Formula  Space group  Theory  Net magnetic moment [μB/formula unit]
Fe4BiSb12  Im-3  r2SCAN  0.00